Formula  Symmetry  Case  Method  Result  experimental value
TaCrC  #156  -0.75% isotropic strain within the (11$\bar{2}$0) plane  PBEsol+DMFT  Sommerfeld constant 3.606 mJ/(mol K²)  -
Rb2ZnPd3F12  C2/m  -  r²SCAN  E_above_hull 51 meV atom⁻¹; cohesive energy 3.46 eV atom⁻¹; DOS at the Fermi level 0.06 per eV per atom; bare electronic specific heat coefficient γ 2.3 mJ/(mol K²); mass density 4.34 g/cm³  -
RuNi  #129  -  PBEsol+DMFT  Sommerfeld constant 8.480 mJ/(mol K²)  -
Hf$_{5}$AlRh$_{4}$  #123  -  PBEsol+DMFT  Sommerfeld constant 19.06 mJ/(mol K²)  -
ScCl$_{3}$  #148  -  r2SCAN+rVV10  vib. entropy (50 K) 15.6 J/(mol K); vib. entropy (100 K) 44.0 J/(mol K); vib. entropy (200 K) 93.6 J/(mol K); vib. entropy (298 K) 128.8 J/(mol K); vib. entropy (600 K) 195.2 J/(mol K); vib. entropy (1000 K) 245.6 J/(mol K)  standard entropy 121 J/(mol K) (298 K)
La$_{5}$Ni$_{2}$Ga  #140  -  r²SCAN  E_above_hull 19 meV atom⁻¹; cohesive energy 4.29 eV atom⁻¹; DOS at the Fermi level 0.68 per eV per atom; bare electronic specific heat coefficient γ 12.72 mJ/(mol K²); mass density 6.81 g/cm³  -
FeCoSi$_{2}$  #12  -  PBEsol+DMFT  Sommerfeld constant 14.808 mJ/(mol K²)  -
LaCuSe$_{2}$  #14  -  r²SCAN  heat capacity C$_{v}$ at 50 K 42.8 J/(mol K); heat capacity C$_{v}$ at 100 K 76.4 J/(mol K); heat capacity C$_{v}$ at 200 K 92.8 J/(mol K); heat capacity C$_{v}$ at 298 K 96.4 J/(mol K); heat capacity C$_{v}$ at 600 K 98.8 J/(mol K); heat capacity C$_{v}$ at 1000 K 99.6 J/(mol K)  -